| compound | space group | method | phonon contribution to the Helmholtz free energy (T = 50 K) [meV per atom] | phonon contribution to the Helmholtz free energy (T = 100 K) [meV per atom] | phonon contribution to the Helmholtz free energy (T = 200 K) [meV per atom] | phonon contribution to the Helmholtz free energy (T = 298 K) [meV per atom] | phonon contribution to the Helmholtz free energy (T = 600 K) [meV per atom] | phonon contribution to the Helmholtz free energy (T = 1000 K) [meV per atom] |
|---|---|---|---|---|---|---|---|---|
| antiperovskite Sc3AlC | Pm-3m | DFT (r2SCAN) | 51 | 50 | 39 | 20 | -79 | -267 |